Compound & Space group & Case & Theory & Result \\
\hline
cubic RuPdAs$_6$ & Pn$\bar{3}$, No. 201 & - & first-order quasi-harmonic phonons in HSE06 (with r²SCAN's k-mesh correction) & coefficient of linear thermal expansion α$_L$ at 300 K, averaged over directions (HSE06 hybrid functional) 6.7 ppm/°C; average linear CTE (300–1000 K, HSE06) 7.2 ppm/°C; thermodynamic Grüneisen parameter at 300 K calculated with the HSE06 hybrid functional 1.28; isochoric temperature derivative of pressure at 300 K from the HSE06 hybrid functional 2.53 MPa/K; HSE06 bulk modulus (Reuss average) at 300 K 123.6 GPa; heat capacity at constant pressure at 300 K by HSE06 184.8 J/(mol K) \\
tetragonal BaRhAgSb$_2$ & P4/nmm, No. 129 & - & r²SCAN+rVV10 & energy above the hull (EAH) 23 meV atom⁻¹; cohesive energy E$_c$ 4.11 eV/atom; DOS at E$_F$ 0.38 per eV per atom; unenhanced Sommerfeld coefficient γ 4.50 mJ/(mol K²); ρ 8.00 g/cc; heat of formation with spin-orbit effects included -0.744 eV/atom \\
orthorhombic BaGe$_6$ & Cmcm, No. 63 & - & DFT (r2SCAN) & energy above the hull (EAH) 91 meV atom⁻¹; cohesive energy E$_c$ 3.80 eV/atom; DOS at E$_F$ 0.31 per eV per atom; unenhanced Sommerfeld coefficient γ 5.18 mJ/(mol K²); ρ 5.89 g/cc \\
monoclinic Ba$_2$CoPdO$_6$ & C2/m, No. 12 & - & r²SCAN+U & energy above the hull (EAH) 50 meV atom⁻¹; DOS at E$_F$ 0.42 per eV per atom; unenhanced Sommerfeld coefficient γ 9.9 mJ/(mol K²); ρ 6.61 g/cc \\
RbNH2SO3 & Pbca, orthorhombic & - & DFT (r2SCAN) & isochoric molar heat capacity at 50 K 40.8 J/(mol K); isochoric molar heat capacity at 100 K 64.8 J/(mol K); isochoric molar heat capacity at 200 K 91.2 J/(mol K); isochoric molar heat capacity at 298 K 112.8 J/(mol K); isochoric molar heat capacity at 600 K 151.2 J/(mol K); isochoric molar heat capacity at 1000 K 172.0 J/(mol K) \\
Sn3Se3S & Cmcm & - & r²SCAN+rVV10 & energy above the hull (EAH) 109 meV atom⁻¹; cohesive energy E$_c$ 3.45 eV/atom; DOS at E$_F$ 0.43 per eV per atom; unenhanced Sommerfeld coefficient γ 7.07 mJ/(mol K²); ρ 5.59 g/cc; heat of formation with spin-orbit effects included -0.363 eV/atom \\
orthorhombic CuSbTe$_2$ & Pnma, No. 62 & - & r²SCAN+rVV10 & isochoric molar heat capacity at 50 K 50.0 J/(mol K); isochoric molar heat capacity at 100 K 79.6 J/(mol K); isochoric molar heat capacity at 200 K 93.6 J/(mol K); isochoric molar heat capacity at 298 K 96.8 J/(mol K); isochoric molar heat capacity at 600 K 99.2 J/(mol K); isochoric molar heat capacity at 1000 K 99.6 J/(mol K) \\
hexagonal Zr$_6$MnSn$_2$ & P$\bar{6}$2m, No. 189 & at 4 GPa & PBEsol+DMFT & coefficient of the T-linear term in the electronic heat capacity 27.846 mJ/(mol K²) \\